RbNb2O6 [Fd-3m]; PET-OMat-S (machine-learned potential); volume of the unit cell 1216 Å³; number of atoms in the cell 72
CaAgCu2Ni2 [Imm2, No. 44]; SevenNet-0 (machine-learned potential); volume of the unit cell (12 atoms) 177.3 Å³; volume per atom 14.77 Å³